CaNi3ZnAl in #10 | r²SCAN | energy above the convex hull 43 meV atom⁻¹ | cohesive energy 3.86 eV atom⁻¹ | density of states at the Fermi level 0.53 per eV per atom | unrenormalized Sommerfeld coefficient γ_0 7.44 mJ/(mol K²) | calculated density 5.79 g/cm3
PtNi7 in #187 | PBEsol+DMFT | coefficient of the T-linear term in the electronic heat capacity 136.80 mJ/(mol K²)
Sr4Ca4Mg in #139 | r²SCAN | energy above the convex hull 59 meV atom⁻¹ | cohesive energy 1.88 eV atom⁻¹ | density of states at the Fermi level 1.27 per eV per atom | unrenormalized Sommerfeld coefficient γ_0 27.00 mJ/(mol K²) | calculated density 2.16 g/cm3
Co9B2Ge4 in #121 | PBEsol+DMFT | coefficient of the T-linear term in the electronic heat capacity 57.73 mJ/(mol K²)